First-principles data

Task: estimate the r²SCAN+U result for Y3VO6 (Cmc21) (at 600 K).
Answer: median mean free path of heat-carrying phonons 16 nm, median group velocity of heat-carrying phonons 3.2 km s⁻¹ and thermal-conductivity-weighted median phonon lifetime 4.5 ps

Q: What does r²SCAN+rVV10 give for ZrSeS (P21/m) (at 300 K)?
A: The median mean free path of heat-carrying phonons is 59 nm, the median group velocity of heat-carrying phonons is 3.0 km s⁻¹ and the thermal-conductivity-weighted median phonon lifetime is 22 ps.

Q: What does r²SCAN+rVV10 give for AlSiS3 (P-31m) (T/K = 600)?
A: The median mean free path of heat-carrying phonons is 26 nm, the median group velocity of heat-carrying phonons is 4.4 km s⁻¹ and the thermal-conductivity-weighted median phonon lifetime is 4.3 ps.

Task: estimate the r2SCAN meta-GGA result for Mg2CaSe3 (Immm) (T/K = 300).
Answer: median mean free path of heat-carrying phonons 14 nm, median group velocity of heat-carrying phonons 2.7 km s⁻¹ and thermal-conductivity-weighted median phonon lifetime 5.3 ps

Q: What does r²SCAN+rVV10 give for Sn2CdBeAs4 (I-42m) (T/K = 600)?
A: The median mean free path of heat-carrying phonons is 100 nm, the median group velocity of heat-carrying phonons is 2.1 km s⁻¹ and the thermal-conductivity-weighted median phonon lifetime is 38 ps.

Q: What does r2SCAN meta-GGA give for WSrON2 (Pca2_1) (T/K = 300)?
A: The median mean free path of heat-carrying phonons is 18 nm, the median group velocity of heat-carrying phonons is 2.8 km s⁻¹ and the thermal-conductivity-weighted median phonon lifetime is 7.0 ps.

Task: estimate the r²SCAN+U result for NiZnF6 (R-3) (T/K = 300).
Answer: median mean free path of heat-carrying phonons 24 nm, median group velocity of heat-carrying phonons 3.2 km s⁻¹ and thermal-conductivity-weighted median phonon lifetime 7.8 ps

Q: What does r2SCAN meta-GGA give for Sc2MnS4 (C2/m) (T/K = 600)?
A: The median mean free path of heat-carrying phonons is 7.4 nm, the median group velocity of heat-carrying phonons is 3.1 km s⁻¹ and the thermal-conductivity-weighted median phonon lifetime is 2.2 ps.

Task: estimate the r²SCAN+U result for ZrCrSbO6 (P4_2nm) (T/K = 300).
Answer: median mean free path of heat-carrying phonons 72 nm, median group velocity of heat-carrying phonons 3.9 km s⁻¹ and thermal-conductivity-weighted median phonon lifetime 16 ps

Task: estimate the r²SCAN+rVV10 result for MgSr2As2 (Cmc2_1) (T/K = 300).
Answer: median mean free path of heat-carrying phonons 31 nm, median group velocity of heat-carrying phonons 2.2 km s⁻¹ and thermal-conductivity-weighted median phonon lifetime 12 ps

Q: What does r2SCAN meta-GGA give for Ba3ZnTiWO9 (P63mc) (at 600 K)?
A: The median mean free path of heat-carrying phonons is 5.8 nm, the median group velocity of heat-carrying phonons is 2.3 km s⁻¹ and the thermal-conductivity-weighted median phonon lifetime is 2.7 ps.

Q: What does r2SCAN meta-GGA give for PdTb2BaO5 (P4/mbm) (T/K = 600)?
A: The median mean free path of heat-carrying phonons is 4.2 nm, the median group velocity of heat-carrying phonons is 2.5 km s⁻¹ and the thermal-conductivity-weighted median phonon lifetime is 2.0 ps.

Q: What does r²SCAN+rVV10 give for MnGaAlSe4 (I-4) (at 300 K)?
A: The median mean free path of heat-carrying phonons is 83 nm, the median group velocity of heat-carrying phonons is 2.0 km s⁻¹ and the thermal-conductivity-weighted median phonon lifetime is 35 ps.

Q: What does r2SCAN meta-GGA give for Tb2OS2 (P2_1/c) (T/K = 600)?
A: The median mean free path of heat-carrying phonons is 20 nm, the median group velocity of heat-carrying phonons is 2.3 km s⁻¹ and the thermal-conductivity-weighted median phonon lifetime is 7.6 ps.

Task: estimate the r2SCAN meta-GGA result for YSeF (P2_1/m) (T/K = 300).
Answer: median mean free path of heat-carrying phonons 28 nm, median group velocity of heat-carrying phonons 2.0 km s⁻¹ and thermal-conductivity-weighted median phonon lifetime 12 ps

Q: What does r²SCAN+U give for Mn2TiO4 (P4322) (at 300 K)?
A: The median mean free path of heat-carrying phonons is 96 nm, the median group velocity of heat-carrying phonons is 3.6 km s⁻¹ and the thermal-conductivity-weighted median phonon lifetime is 24 ps.